Calculated properties

Q: What does r²SCAN+U give for AlVO3 (P2_1/m)?
A: The Al a-axis RMS displacement at 298 K is 0.068 Å, the rms displacement of Al along the b axis at 298 K is 0.057 Å, the u_rms of Al along c at 298 K is 0.062 Å, the V a-axis RMS displacement at 298 K is 0.056 Å, the rms displacement of V along the b axis at 298 K is 0.057 Å and the u_rms of V along c at 298 K is 0.063 Å.

Task: estimate the DFT-r2SCAN result for GaSnO(BO3) (Pnma).
Answer: Ga a-axis RMS displacement at 298 K 0.078 Å, rms displacement of Ga along the b axis at 298 K 0.057 Å, u_rms of Ga along c at 298 K 0.072 Å, Sn a-axis RMS displacement at 298 K 0.085 Å, rms displacement of Sn along the b axis at 298 K 0.080 Å and u_rms of Sn along c at 298 K 0.074 Å